First-principles data

Task: estimate the HSE06 result for Ti5Mg (P-6m2).
Answer: conventional cell volume 107.4 Å³ and number of atoms in the cell 6

Task: estimate the r2SCAN result for Sn2NiBaSb (I4mm).
Answer: cell volume V (10 atoms) 259.2 Å³

Q: What does PET-OMAD-S (machine-learned potential) give for C4H12I4N2 (P-1) (remark: doubtful: it relaxed to a cell whose proportions differ from the given one's by over 8%)?
A: The volume of the conventional unit cell is 325.6 Å³ and the number of formula units Z is 1.

Q: What does r²SCANh give for MoV3O6 (R3)?
A: The volume of the unit cell (hexagonal axes, Z = 3) is 311.4 Å³.

Q: What does PBE+D4 give for Hg2SeTe (R3m)?
A: The unit cell volume (hexagonal axes, 12 atoms) is 386.2 Å³.

Task: estimate the PBEsol result for HgK2O2 (I4/mmm).
Answer: cell volume 206.4 Å³ and number of formula units Z 2

Task: estimate the r2SCAN result for Hf3Ca8GeO16 (P2_1/m).
Answer: unit cell volume 731.9 Å³ and number of formula units Z 2

Q: What does r2SCAN give for Ni4LaSr3H12 (Im-3m)?
A: The conventional cell volume (Z = 2) is 393.6 Å³.